Compound, Symmetry, Method, Plasma frequency [eV], Rms Fermi velocity [×10⁵ m/s], Resistivity times mean free path [×10⁻¹⁶ Ω m²], Lowest plasma frequency [eV], Highest plasma frequency [eV], Resistivity times mean free path along best axis [×10⁻¹⁶ Ω m²]
Sr2Zn3Al4Sn, P-4m2, r2SCAN, 4.43, 7.66, 21.1, 2.09, 5.22, 15.8